DFT results

| Formula | Space group | System | Functional | Remark | Result |
|---|---|---|---|---|---|
| tetragonal Ni$_2$AgGe | P4/mmm, no. 123 | - | DFT-HSE06 | doubtful: it relaxed to a cell whose proportions differ from the given one's by over 8% | lowest zone-centre optic mode frequency (negative when imaginary) -40.56 cm^-1 |
| tetragonal Be$_5$S$_4$Te | I-4m2, no. 119 | - | DFT-PBEsol | - | lowest zone-centre optic mode frequency (negative when imaginary) 93.90 cm^-1; orientationally averaged electronic relative permittivity ε$_r$,∞ 5.975; mean long-wavelength refractive index 2.444; extraordinary minus ordinary refractive index -0.028 |
| monoclinic SiBr$_2$Cl | C2/m, no. 12 | external pressure of 1.5 GPa | r2SCAN+D3(BJ) | - | lowest zone-centre optic mode frequency (negative when imaginary) 31.93 cm^-1 |
| tetragonal Pd$_2$PtSn | P4/mmm, no. 123 | -4.5% biaxial strain parallel to (001), zero out-of-plane strain | HISS | - | lowest zone-centre optic mode frequency (negative when imaginary) 111.1 cm^-1 |
| tetragonal MgB$_2$SiN$_4$ | I-42m, no. 121 | - | SevenNet-0 (machine-learned potential) | - | lowest zone-centre optic mode frequency (negative when imaginary) 317.1 cm^-1 |
| cubic AuCuZnAl | F-43m, no. 216 | - | PET-OMat-S (machine-learned potential) | - | lowest zone-centre optic mode frequency (negative when imaginary) 95.23 cm^-1 |
| tetragonal Nb$_2$S | P4/nmm, no. 129 | under uniaxial strain of +2% in the [110] direction | GFN1-xTB (tight binding) | doubtful: it relaxed to a cell whose proportions differ from the given one's by over 8% | lowest zone-centre optic mode frequency (negative when imaginary) 11.20 cm^-1 |
| Na2In2TeSe3 | C2 | - | DFT-PBEsol | - | lowest zone-centre optic mode frequency (negative when imaginary) 38.35 cm^-1 |